| formula | symmetry | functional | remark | result |
|---|---|---|---|---|
| B₁₀C₅₅N₁₆Si₁₉ glass (density 3.083 g/cm³) | - | r²SCAN+rVV10 | a learned potential made the glass | Young's modulus of elasticity 380 GPa; average coordination number Z 3.67; bond length averaged over all bonds 1.650 Å; formation energy per atom (E_form) 0.0950 eV/atom; pressure (p) 12 GPa |
| rutile niobium dioxide | P4₂/mnm, #136 | r²SCAN | - | Young's modulus of elasticity 268 GPa |